First-principles data

* Ca<sub>2</sub>Fe<sub>2</sub>TaN<sub>5</sub> [P2<sub>1</sub>]: HSE06 volume per atom 14 A^3/atom
* SrMg30CoO32 [P4/mmm]: r2SCAN+U volume per atom 10 A^3/atom
* Mg<sub>2</sub>SiAl<sub>2</sub> [P2/m]: PET-OMAD-S (machine-learned potential) volume per atom 18 A^3/atom
* K2PuW3O12 [R-3m]: r2SCAN+U volume per atom 16 A^3/atom